Simulation summary

With r2SCAN+rVV10, we obtain for ordered In0.875Al0.125As (space group F-43m) a unit cell volume (64 atoms) of 1752 Å³.